First-principles data

formula  symmetry  theory  remark  result
TiSnPt10P2  I4/mmm  PET-MAD-S 1.6 (machine-learned potential)  -  volume of the unit cell 435.2 Å³; number of formula units Z 2
Ag₂CdSiSe₂Te₂  Fmm2, no. 42  r2SCAN  -  volume of the unit cell 914.5 Å³; number of atoms in the cell 32
Ba2Cu2PBiO  Cm  r2SCAN  -  volume of the unit cell (14 atoms) 343.2 Å³; volume per atom 24.51 Å³
Ru2MnGe  Fm-3m  HSE06+D3  -  volume of the unit cell 206.2 Å³; number of formula units Z 4
Ge₃Sn₂S₃Te₂  Cm, no. 8  PET-OMAD-S (machine-learned potential)  -  volume of the unit cell 481.1 Å³; number of atoms in the cell 20
Ga₂AlAs₃  Imm2, no. 44  PET-OMAD-S (machine-learned potential)  -  volume of the unit cell (Z = 2) 273.6 Å³; volume per atom 22.80 Å³
Zr₈C₂N₃  C2/m, no. 12  r2SCAN  -  volume of the unit cell 398.1 Å³; number of formula units Z 2
Ag₂TiN₂  P3̄m1, no. 164  PET-MAD-S 1.6 (machine-learned potential)  -  volume of the unit cell 61.52 Å³; number of formula units Z 1
Zn₅S₂Se₃  I4̄m2, no. 119  PBE  -  volume of the unit cell 442.0 Å³; number of formula units Z 2
Nb₅N₆  P6₃/mcm, no. 193  PET-OMAD-S (machine-learned potential)  -  volume of the unit cell (Z = 2) 240.2 Å³
La₂TiFeO₆  P4/mmm, no. 123  CHGNet 0.3.0 (machine-learned potential)  -  volume of the unit cell 123.9 Å³; number of formula units Z 1
AuP  Imma  r²SCAN+rVV10  -  volume of the unit cell 166.6 Å³; number of formula units Z 4
Sc₆InN₇  Immm, no. 71  LDA  -  volume of the unit cell 311.3 Å³; number of atoms in the cell 28
La2S3  Pnma  revPBE+D3  -  volume of the unit cell 481.2 Å³; number of atoms in the cell 20
Mg₃HgZn₂O₆  P3m1, no. 156  PBEsol  -  volume of the unit cell (12 atoms) 151.4 Å³
GaAlN2  R-3m  BLYP  -  volume of the unit cell (hexagonal axes) 114.6 Å³; number of atoms in the cell 12
SnS₂ (tin disulfide)  Fd3̄m, no. 227  PET-MAD-S 1.6 (machine-learned potential)  -  volume of the unit cell (48 atoms) 1132 Å³
spinel cadmium indium selenide  -  r²SCAN+rVV10  -  volume of the unit cell (56 atoms) 1478 Å³
Zr₂SiGe  Pmn2₁, no. 31  PBEsol  -  volume of the unit cell (8 atoms) 142.3 Å³
K2TeSe3  Cc  r2SCAN  doubtful: it relaxed to a cell whose proportions differ from the given one's by over 8%  volume of the unit cell 849.0 Å³; number of formula units Z 4; volume per atom 35.38 Å³
Sr₄PSbICl  P1, no. 1  SevenNet-l3i5+D3(BJ) (machine-learned potential)  -  volume of the unit cell (Z = 3) 816.4 Å³; volume per atom 34.02 Å³
KNa₂N₉  C2/m, no. 12  PET-OMat-S (machine-learned potential)  -  volume of the unit cell (Z = 2) 407.2 Å³
Ge₃Sn₃N₈  P6̄, no. 174  PBE  -  volume of the unit cell 205.7 Å³; number of formula units Z 1; volume per atom 14.69 Å³
Sc5Rh4Ag  P4/mmm  r2SCAN  -  volume of the unit cell 172.3 Å³; number of formula units Z 1; volume per atom 17.23 Å³
PtCu₄Ni₂  P1̄, no. 2  EAM (force field)  -  volume of the unit cell (7 atoms) 80.42 Å³
CsRbK₂Au₂Bi₂  Pm, no. 6  PBEsol  -  volume of the unit cell 300.8 Å³; number of atoms in the cell 8
NiSc₃O₆  P1̄, no. 2  r2SCAN  -  volume of the unit cell (20 atoms) 223.6 Å³
SrTaNb₂O₆  Amm2, no. 38  MACE-MPA-0 (machine-learned potential)  -  volume of the unit cell (20 atoms) 264.2 Å³; volume per atom 13.21 Å³
Ag₃NbSeTe₃  R3m, no. 160  r2SCAN  -  volume of the unit cell (hexagonal axes) 771.6 Å³; number of atoms in the cell 24; volume per atom 32.15 Å³
Ag₂CdSnSTe₃  Cc, no. 9  r2SCAN  -  volume of the unit cell 1003 Å³; number of formula units Z 4
KAt (potassium astatide)  Fm3̄m, no. 225  HSE06  -  volume of the unit cell 393.2 Å³; number of atoms in the cell 8; volume per atom 49.14 Å³
MgZr₂Al  P4/mmm, no. 123  LDA  -  volume of the unit cell 78.62 Å³; number of formula units Z 1; volume per atom 19.65 Å³